compound, symmetry, theory, result
LaAgCdSb2, P3m1, HSE, unit cell volume (5 atoms) 143.5 Å³; volume per atom 28.71 Å³
tetragonal TaNbC2, "P4/mmm, tetragonal", PET-MAD-S 1.6 (machine-learned potential), unit cell volume 44.81 Å³; number of atoms in the cell 4
AuPAs, P213, r2SCAN+SOC, unit cell volume 227.2 Å³; number of atoms in the cell 12
orthorhombic Cu2Ni, "Cmcm, orthorhombic", r2SCAN+SOC, unit cell volume 132.7 Å³; number of atoms in the cell 12; volume per atom 11.06 Å³
trigonal InAlPAs, "P3m1, trigonal", r²SCAN, unit cell volume (4 atoms) 96.83 Å³; volume per atom 24.21 Å³
tetragonal Zr2SiAsTe2, "P-4m2, tetragonal", r2SCAN+rVV10, unit cell volume (6 atoms) 140.2 Å³
monoclinic AgZnI3, "Cm, monoclinic", r2SCAN+rVV10, unit cell volume (10 atoms) 346.3 Å³
Cd3Hg3SSe5, P3m1, Stillinger-Weber (force field), unit cell volume 329.0 Å³; number of atoms in the cell 12
Pd4Pt2Au3Bi, I4/mmm, r2SCAN+rVV10, unit cell volume 655.2 Å³; number of atoms in the cell 40; volume per atom 16.38 Å³
BeCo2O4, P63mc, r²SCAN, unit cell volume 226.0 Å³; number of atoms in the cell 28; volume per atom 8.070 Å³
ScIr2As2, Fmmm, r²SCAN, unit cell volume (20 atoms) 343.5 Å³; volume per atom 17.17 Å³
MoPt3, Pm-3m, SevenNet-0 (machine-learned potential), unit cell volume 62.98 Å³; number of atoms in the cell 4; volume per atom 15.75 Å³
hexagonal Mg4IrRhGe2, "P-6m2, hexagonal", GGA-PBEsol, unit cell volume (Z = 1) 137.0 Å³; volume per atom 17.13 Å³
trigonal EuPt6B4, "P-3m1, trigonal", PBE+U, unit cell volume 175.1 Å³; number of atoms in the cell 11
tetragonal Al5InN6, "P4/mmm, tetragonal", PET-MAD-S 1.6 (machine-learned potential), unit cell volume (12 atoms) 109.9 Å³; volume per atom 9.158 Å³
rhombohedral SrPb2CdO6, "R3, rhombohedral", r²SCAN, "unit cell volume (hexagonal axes, Z = 3) 447.3 Å³; volume per atom 14.91 Å³"
Sn2ZrTiO6, P4mm, GGA-PBE, unit cell volume 143.4 Å³; number of formula units Z 1; volume per atom 14.34 Å³
trigonal TaV4CN4, "P3m1, trigonal", MACE-MPA-0 (machine-learned potential), unit cell volume (Z = 1) 93.76 Å³
rhombohedral CeCmO4, "R-3m, rhombohedral", r²SCAN, unit cell volume (hexagonal axes) 239.2 Å³; number of atoms in the cell 18; volume per atom 13.29 Å³
Bi2Sn3Te3, Pm-3m, r2SCAN+rVV10, unit cell volume (8 atoms) 254.6 Å³; volume per atom 31.83 Å³
Yb2PdIr3, R-3m, r2SCAN-L, unit cell volume (hexagonal axes) 320.6 Å³; number of atoms in the cell 18
CdNS3, R-3, rVV10, "unit cell volume (hexagonal axes, Z = 6) 569.9 Å³"
ZnCdTe2, P-4m2, Stillinger-Weber (force field), unit cell volume 124.2 Å³; number of formula units Z 1
tetragonal TiNi5Al4, "P4/mmm, tetragonal", GGA-PBEsol, unit cell volume (10 atoms) 120.0 Å³
tetragonal SrMgZnSi2, "P42/mmc, tetragonal", GGA-PBEsol, unit cell volume (Z = 2) 202.4 Å³
orthorhombic ScCmO3, "Pnma, orthorhombic", r²SCAN, unit cell volume 256.8 Å³; number of atoms in the cell 20; volume per atom 12.84 Å³
tetragonal Th2Rh2Pb, "P4/mbm, tetragonal", r²SCAN, unit cell volume (Z = 2) 233.1 Å³
monoclinic BiSb3Se3Te3, "Cm, monoclinic", r2SCAN+D3(BJ), unit cell volume 607.4 Å³; number of formula units Z 2
monoclinic Bi2InSbS2Te4, "Pm, monoclinic", SevenNet-l3i5+D3(BJ) (machine-learned potential), unit cell volume 289.5 Å³; number of formula units Z 1; volume per atom 28.95 Å³
Mo2N, Pnnm, SevenNet-0 (machine-learned potential), unit cell volume 73.11 Å³; number of atoms in the cell 6; volume per atom 12.19 Å³
monoclinic ZnGaO(PO4), "P21/c, monoclinic", r²SCAN, unit cell volume (32 atoms) 400.0 Å³; volume per atom 12.50 Å³
CaHfS3, Pnma, r²SCAN, unit cell volume 437.2 Å³; number of atoms in the cell 20